DFT results

[HSE06 hybrid DFT] orthorhombic Rb3Li3Zn2CdS6 (No. 22): unit cell volume = 1371 Å³, number of formula units Z = 4
[DFT (PBEsol)] L12 Fe3Ge: unit cell volume (Z = 1) = 46.54 Å³, volume per atom = 11.63 Å³
[r2SCAN meta-GGA] marcasite-type FeSe2 (Pnnm): unit cell volume (6 atoms) = 98.70 Å³
[r2SCAN meta-GGA] cubic Ti16Os16Ir16Ga15Ge (No. 217): unit cell volume = 1811 Å³, number of atoms in the cell = 128
[r2SCAN+D4] monazite neodymium(III) phosphate: unit cell volume (24 atoms) = 292.1 Å³
[PBE0] triclinic KAg2SbS3 (No. 2): unit cell volume = 718.5 Å³, number of atoms in the cell = 28
[r2SCAN+rVV10] triclinic Sc2SiTe5 (No. 1): unit cell volume = 2478 Å³, number of formula units Z = 10
[DFT (PBE)] hexagonal manganese monoselenide (No. 194): unit cell volume = 154.4 Å³, number of atoms in the cell = 8
[DFT (PBEsol)] KInTe2 (I4/mcm): unit cell volume (Z = 4) = 531.9 Å³
[DFT (PBEsol)] MnNiGa2 (P4/mmm): unit cell volume = 49.01 Å³, number of formula units Z = 1, volume per atom = 12.25 Å³
[DFT (PBEsol)] monoclinic ordered PtPdGe0.5Si1.5 (No. 6): unit cell volume = 120.3 Å³, number of atoms in the cell = 8, volume per atom = 15.04 Å³
[DFT (PBEsol)] monoclinic HfVMo2 (No. 10): unit cell volume = 63.50 Å³, number of formula units Z = 1
[DFT (PBEsol)] cubic CaThNi4 (No. 216): unit cell volume = 361.9 Å³, number of atoms in the cell = 24, volume per atom = 15.08 Å³
[r2SCAN meta-GGA] LiScTe2 (P3m1): unit cell volume (Z = 1) = 114.4 Å³, volume per atom = 28.59 Å³
[rVV10] chalcopyrite AISe: unit cell volume = 468.6 Å³, number of formula units Z = 4
[r2SCAN meta-GGA] triclinic Y2NbO5 (No. 2): unit cell volume (48 atoms) = 636.5 Å³
[r2SCAN+rVV10] trigonal AgNb2Se4 (No. 156): unit cell volume (Z = 1) = 149.2 Å³
[r2SCAN+rVV10] pyrite-type platinum dibismuthide (No. 205): unit cell volume (12 atoms) = 305.4 Å³
[r2SCAN meta-GGA] rhombohedral Cd2HgBe2Te5 (No. 160): unit cell volume (hexagonal axes) = 902.5 Å³, number of atoms in the cell = 30
[DFT-LDA] rhombohedral Bi2SSeTe (No. 160): unit cell volume (hexagonal axes) = 421.8 Å³, number of atoms in the cell = 15
[PBE+U] monoclinic Cr2P2VO8 (No. 14): unit cell volume (26 atoms) = 325.8 Å³, volume per atom = 12.53 Å³
[DFT (PBE)] trigonal SrMg2CdH8 (No. 164) (remark: doubtful): unit cell volume (Z = 1) = 148.8 Å³, volume per atom = 12.40 Å³
[r2SCAN meta-GGA] monoclinic Sr2YbNbO6 (No. 14): unit cell volume = 276.6 Å³, number of formula units Z = 2
[B3LYP] rhombohedral ordered Cs0.5Li0.5H (No. 160): unit cell volume (hexagonal axes) = 241.6 Å³, number of atoms in the cell = 12